Within r²SCAN, KMgBr₃ in R3̄ is found to have a G-modulus of 9 GPa and a modulus of elasticity of 23 GPa.
Within r²SCAN, Ca₂Pt₄Si₃Sb in P4̄m2 is found to have a G-modulus of 29.6 GPa, a modulus of elasticity of 82.4 GPa, a Poisson's ratio of 0.39, a ρ of 9.47 g/cm3, a bulk modulus of 125 GPa and a universal anisotropic index of 0.78.